Computed values

Compound & Space group & Case & Functional & Result \\
\hline
RbPd$_{2}$F$_{5}$ & Imma, No. 74 & - & N12 & density of electronic states g(E) within roughly 0.4 eV on either side of the Fermi level 0.568 states/eV per atom \\
rubidium cadmium bromide (RbCdBr$_{3}$) & Pnma, No. 62 & - & HSE06 & calculated minimum direct energy gap 4.21 eV; calculated band-gap energy (incl. SOC) 4.02 eV \\
Tl$_{2}$PbTcBr$_{8}$ & P2/m, No. 10 & - & r2SCAN+rVV10 & electron effective mass along [10$\bar{1}$] 2.8 m_0; effective electron mass in the b direction 24 m_0 \\
Rb6ThF12 (rubidium thorium fluoride) & R-3 & - & r2SCAN & magnetic moment per atom 0.11 μ_B/atom \\
Li$_{3}$MnAu$_{4}$Sn$_{4}$ & P$\bar{4}$3m, No. 215 & - & r2SCAN & theoretical density 8.76 g cm⁻³; energy above the lowest-energy combination of other phases 18 meV atom⁻¹; cohesion energy 3.24 eV per atom; N(E$_{F}$) 0.39 per eV per atom \\
CuNi2O4 & Fd-3m & double counting: fixed, bands: pbesol, kelvin: 600 & PBEsol+DMFT at 600 K with a fixed double counting, paramagnetic & PM-state E$_{gap}$ (DMFT) 0.0 eV; DMFT mass renormalization 2.13; linear specific-heat coefficient γ (DMFT, per f.u.) 27.3 mJ/(mol K²); largest long-lived local moment of the paramagnet along a single axis from dynamical mean-field theory 0.63 μB; largest equal-time local moment along one axis in DMFT 1.39 μB \\
TmFe4B & P6/mmm & - & r2SCAN & bulk modulus B$_{0}$ 158 GPa \\
MnPdAs & Pnma, No. 62 & - & r2SCAN & formation energy -0.43 eV per atom \\
Rb2NaCrF6 & Fm-3m & at 300 K & r2SCAN+U & frequency at 50% cumulative lattice thermal conductivity for 100 nm grains 56 1/cm; frequency at 90% cumulative lattice thermal conductivity for 100 nm grains 211 1/cm \\
LaYTe3 & Cmcm & Y vacancy, in the growth that favours it most & r2SCAN+rVV10 with HSE06 band edges & defect formation energy at the valence band maximum (q = +1) 2.83 eV; defect formation energy at the valence band maximum (q = 0) 2.71 eV; defect formation energy at the valence band maximum (q = -1) 2.72 eV; defect formation energy at the valence band maximum (q = -2) 2.79 eV; defect formation energy at the valence band maximum (q = -3) 2.94 eV \\
single-layer PdS$_{2}$ contacted by VTe$_{2}$ & - & - & r2SCAN+rVV10 & rigid work of separation 0.292 J/m^2; interlayer distance 3.305 angstrom; work function Φ of the contact 4.799 eV; vacuum level shift on adding the 2D layer 0.111 eV \\
YHfSnN$_{3}$ & C2/m, No. 12 & - & r2SCAN+rVV10 & theoretical density 8.16 g cm⁻³; energy above the lowest-energy combination of other phases 56 meV atom⁻¹; cohesion energy 6.21 eV per atom; N(E$_{F}$) 0.04 per eV per atom \\